With r2SCAN + SOC, we obtain for K<sub>3</sub>TiS<sub>3</sub> (space group C2/m) a spin-splitting energy ΔE (VB) of 0.00 meV, a spin-splitting coefficient α<sub>VB</sub> of 0.00 eV Å, a SOC-induced conduction-band spin splitting of 0.00 meV and a coefficient α of the linear-in-k spin splitting in the conduction band of 0.00 eV Å.